wurtzite aluminum antimonide in P63mc, interstitial Sb, in the growth environment that most promotes this defect by r²SCAN+rVV10 with HSE06 band edges -> formation energy with Fermi level in mid gap 2.94 eV
2H-CuAlO2 in P63/mmc, interstitial H, in the growth that favours it most by r²SCAN with HSE06 band edges -> formation energy with Fermi level in mid gap 1.83 eV
Cd3Se2S in Cc, interstitial H atom, in the growth environment that most promotes this defect by r²SCAN+rVV10 with HSE06 band edges (remark: further charges may be stable) -> formation energy with Fermi level in mid gap 1.29 eV
CuAu-ordered Ga0.5Al0.5As in P-4m2, vacancy on the Al sublattice, in the growth environment that most promotes this defect by r²SCAN with HSE06 band edges (remark: further charges may be stable) -> formation energy with Fermi level in mid gap 2.58 eV
rubidium triiodide (RbI3) in Pnma, interstitial H atom, in the growth environment that most promotes this defect by r²SCAN+rVV10 with HSE06 band edges -> formation energy with Fermi level in mid gap 1.34 eV
Se2S in C2, vacancy on the Se sublattice, in the growth environment that most promotes this defect by r²SCAN+rVV10 with HSE06 band edges (remark: From another starting structure this defect rearranged the whole cell, so a lower form exists, its energies are upper limits, and its levels may be wrong) -> formation energy with Fermi level in mid gap 1.12 eV
K2Ca6Si4O15 in P2/c, interstitial H, in the growth that favours it most by r²SCAN with HSE06 band edges -> formation energy with Fermi level in mid gap 1.44 eV
InSiTe3 in C2/m, I-for-Te substitution, 4i, frac. coords. 0.25 0 0.26, growth conditions minimizing the defect's E_form by r²SCAN+rVV10 with HSE06 band edges (remark: further charges may be stable) -> formation energy with Fermi level in mid gap 0.66 eV